SrLaAgTe3 (C2/m) by r2SCAN+rVV10 => band centre from the valence band top (filled shells, Te 5s) -10.44 eV, electrons per atom (filled shells, Te 5p) 4.9, band centre from the valence band top (filled shells, Te 5p) -1.96 eV
NiPtGa4 (P4/mmm) by r2SCAN => absorption of a small sphere in water (400 to 700 nm) 22 μm²/μm³, absorption of a small sphere in water (700 to 1350 nm) 2.0 μm²/μm³
calcium orthostannate (Pbam), wavelength: 193, thickness: 2000, diameter: 80, bias: 5, gap: HSE06, bands: semilocal by AMSET (on r2SCAN's bands) => mobility of electrons in the photodiode 99.3 cm²/(V s), mobility of holes in the photodiode 3.6 cm²/(V s)
C12H8CdN2O4S (P-421m) by r2SCAN+rVV10 (remark: has imaginary modes; without LO-TO splitting) => highest zone-center phonon 3216 cm-1
CuCdMnPtO6 (Pmmm) by r2SCAN+rVV10 => volume 10.7 Å³/atom
Y2IrIn (P4/mmm) by HSE06 (remark: doubtful) => mean Fermi velocity 3.854 10⁵ m/s
Bi3InO6 (R-3), bismuth-on-indium antisite, site 3b at 0 0 0.5, in the growth that favours it most by r2SCAN with HSE06 band edges (remark: further charges may be stable) => formation energy with Fermi level in mid gap 0.07 eV
C16H12CdN2O8 (P2/c) by r2SCAN+rVV10 shifted to the HSE06 gap => refractive index at long wavelengths 1.70, electronic permittivity 2.88, refractive index at 589 nm 1.73, birefringence at long wavelengths 0.273, birefringence at 589 nm 0.305, Abbe number 26
Mg3PdGa (Pm) by r2SCAN => resistivity times mean free path along worst axis 21.1 ×10⁻¹⁶ Ω m²
AlZr on amorphous Al2O3 by r2SCAN (remark: a learned potential made the glass; this method failed a lab check: effective work function on HfO₂) => effective work function 3.731 eV
Sr4Pd3In (Pmm2) by r2SCAN => wavelength (dip in reflectance) 440 nm, reflectance (dip in reflectance) 40 %
CsZnScS3 (Cmcm) by HSE06 => calculated band gap 3.22 eV